{"formula": "MoAl3", "sg": "C2/m, No. 12", "case": "at 300 K", "xc": "DFT-r2SCAN", "remark": "metallic, and in good metals electrons carry most of the heat; the lattice part leaves out scattering by electrons, so may be too high", "κ_L along a [W/mK]": 11, "κ_lat (b axis) [W/mK]": 14, "lattice thermal conductivity κ_l in the c direction [W/mK]": 11}
{"formula": "HfZr", "sg": "P-6m2", "xc": "DFT-r2SCAN", "incompressibility [GPa]": 103}
{"formula": "Sc4AlGeN2", "sg": "P-6m2, No. 187", "xc": "DFT-r2SCAN", "mean interband ε″ (800–2500 nm)": 27}
{"formula": "BaPbTeO6", "sg": "P312, No. 149", "xc": "DFT-PBEsol", "static dielectric constant": 12}
{"formula": "Cs2CeSc2Se6", "sg": "C2/m, No. 12", "xc": "r²SCAN+rVV10", "elastic stiffness C46 [GPa]": 6.4}
{"formula": "CuGeC", "sg": "P-3m1, No. 164", "case": "no spin", "xc": "DFT-r2SCAN", "ΔH_f [eV per atom]": 0.3}
{"formula": "KBaSiO3(OH)", "sg": "P2_1, No. 4", "xc": "r²SCAN shifted to the HSE06 gap", "refractive index extrapolated to infinite wavelength": 1.62, "high-frequency relative permittivity": 2.63, "n at 589 nm": 1.64, "optical birefringence (λ → ∞)": 0.017, "optical anisotropy Δn (589 nm)": 0.017, "Abbe coefficient": 61}
{"formula": "calcium gallate", "sg": "Ama2, No. 40", "xc": "DFT-r2SCAN", "electric field gradient V_zz at Ca [×10²¹ V/m²]": 2.53, "calcium electric field gradient (EFG) asymmetry parameter": 0.44, "magnitude of C_Q(Ca) [MHz]": 2.50, "max. NQR freq. (Ca) [MHz]": 0.525, "electric field gradient V_zz at Ga [×10²¹ V/m²]": -3.86, "gallium electric field gradient (EFG) asymmetry parameter": 0.85}
{"formula": "NiAu2In4", "sg": "R-3m, No. 166", "xc": "AM05", "density of states within about 0.2 eV of the Fermi energy [states/eV per atom]": 0.419}
{"formula": "Sr3MnTiO7", "sg": "I4mm, No. 107", "case": "at 300 K", "xc": "r²SCAN+U", "frequency at 50% cumulative lattice thermal conductivity for 100 nm grains [cm^-1]": 128, "frequency at 90% cumulative lattice thermal conductivity for 100 nm grains [cm^-1]": 386}
{"formula": "FeCo2", "sg": "I4/mmm", "xc": "DFT-r2SCAN", "L*": 75, "a* (CIELAB colour)": 6, "b* coordinate in CIELAB colour space": 0.00, "metric chroma C*_ab": 6}
{"formula": "MgB4", "sg": "Pnma", "lab value": "formation enthalpy -105.02 kJ/mol (powder, 298.15 K, equilibrium pressure)", "xc": "r²SCAN+rVV10", "ΔH_f [eV per atom]": -0.2}
{"formula": "Ca4Mg4Fe3H22", "sg": "P-43m, No. 215", "xc": "DFT-r2SCAN", "remark": "signs depend on the cell's orientation", "piezoelectric coefficient e14 [C m⁻²]": 0.19}
{"formula": "cadmium arsenate", "sg": "P2_1/c, No. 14", "case": "oxygen-site carbon (C_{O}), site 4e at 0.12 0.56 0.11", "xc": "DFT-HSE06", "remark": "further charges may be stable", "(4+/2+) defect level above the top of the valence band [eV]": 1.93, "(4+/2+) defect level below the bottom of the conduction band [eV]": 1.58, "(2+/+) defect level above the top of the valence band [eV]": 2.90, "(2+/+) defect level below the bottom of the conduction band [eV]": 0.60, "(+/0) defect level above the top of the valence band [eV]": 3.06, "(+/0) defect level below the bottom of the conduction band [eV]": 0.45}
{"formula": "Fm-3m Ag(100)/R-3m AgInO2(01-12) interface", "xc": "r²SCAN+rVV10 with HSE06 band edges", "remark": "this method failed a lab check: a barrier's change between two metals on one substrate", "Schottky barrier height for electrons [eV]": 0.0172, "Schottky barrier height for holes [eV]": 1.60}
{"formula": "Rh(111)/single-layer PtSe2", "xc": "r²SCAN+rVV10", "rigid work of separation [J/m²]": 1.904, "out-of-plane spacing between the 2D layer and the electrode [angstrom]": 2.208, "WF of the contact [eV]": 5.218, "sheet-induced vacuum level shift [eV]": -0.115}
{"formula": "silicon", "case": "vacancy-assisted diffusion of substitutional aluminum on silicon sites, 1- charge state", "xc": "DFT-HSE06", "remark": "In r2SCAN, at the lowest form, the triplet lies only +0.06 eV from the closed shell before it relaxes, and it has a path only in the smaller cell", "E_mig for 3D diffusion [eV]": 1.68}
{"formula": "ZnIn2TeSe3", "sg": "P1, No. 1", "xc": "r²SCAN+rVV10", "energy offset between the first and second valence bands [eV]": 0.18}
{"formula": "P6_322 BaAl2O4(0001) on top of R3m InSe(0001)", "xc": "r²SCAN+rVV10", "ideal work of separation [J/m²]": 0.32, "minimum distance across the interface d_min [angstrom]": 2.89, "interfacial dipole [eV]": 0.44}
{"formula": "HgCd2S3", "sg": "Cc, No. 9", "case": "p-type conduction", "xc": "HSE06 with spin–orbit coupling", "maximum power factor per unit relaxation time (PF/τ) at room temperature [×10¹⁰ W/(m K² s)]": 15, "maximum power factor per unit relaxation time (PF/τ) at 600 K [×10¹⁰ W/(m K² s)]": 41, "maximum power factor per unit relaxation time (PF/τ) at 900 K [×10¹⁰ W/(m K² s)]": 67}
{"formula": "neodymium niobate", "sg": "C2/c, No. 15", "xc": "DFT-r2SCAN", "G [GPa]": 49, "Young's modulus E [GPa]": 130}
{"formula": "WAlGe", "sg": "P3_212, No. 153", "xc": "DFT-r2SCAN", "G [GPa]": 127, "Young's modulus E [GPa]": 312}
{"formula": "YFe2Ga", "sg": "Pmma, No. 51", "xc": "DFT-r2SCAN", "electronic DOS at the Fermi energy [per eV per atom]": 0.53}
{"formula": "CaAlPaO5", "sg": "C2/c", "xc": "DFT-HSE06", "computed smallest valence-to-conduction band separation at the same k-point [eV]": 5.45, "computed energy gap including spin-orbit interaction [eV]": 5.19, "computed E_g^dir (with SOC) [eV]": 5.19}